crystal & space group & method & result & experiment \\
\hline
lead yttrium copper selenide PbYCuSe3 & No. 63 & r2SCAN & convex hull distance ΔE_hull 0.0 meV per atom; cohesive energy Ec 4.26 eV per atom; calculated density 6.80 g/cc; formation energy with SOC -1.145 eV per atom & PbYCuSe3 (orthorhombic): density = 6.9279 g/cm³ (calculated from X-ray cell) \\
Y8SiTe3S3 & No. 166 & HSE06 & computed electronic band gap 0.00 eV & - \\